Calculated properties

MnClF (space group No. 156)
functional: r2SCAN+rVV10
volume of the unit cell (Z = 1): 50.37 Å³

Cd2Zn3S5 (space group C2)
functional: PET-MAD-S 1.6 (machine-learned potential)
unit-cell volume (20 atoms): 433.8 Å³
volume per atom: 21.69 Å³

Tl<sub>2</sub>Bi<sub>2</sub>SnO<sub>6</sub> (space group No. 147)
functional: r2SCAN+rVV10
unit cell volume: 208.7 Å³
number of atoms in the cell: 11

MgHg<sub>2</sub>O<sub>2</sub> (space group No. 166)
functional: DFT-r2SCAN
cell volume V (hexagonal axes): 236.7 Å³
number of formula units Z: 3
volume per atom: 15.78 Å³

RbO3Cl (space group R3m)
functional: PBE+D3
unit cell volume (hexagonal axes): 257.4 Å³
number of atoms in the cell: 15

KScSTe (space group No. 160)
functional: PET-OMat-S (machine-learned potential)
volume of the unit cell (hexagonal axes, 12 atoms): 333.7 Å³
volume per atom: 27.81 Å³

GaAlSeS2 (space group P-3m1)
functional: r2SCAN+rVV10
cell volume V (10 atoms): 210.7 Å³
volume per atom: 21.07 Å³

Ni<sub>2</sub>ZnGe (space group No. 123)
functional: DFT-r2SCAN
cell volume V (4 atoms): 47.40 Å³
volume per atom: 11.85 Å³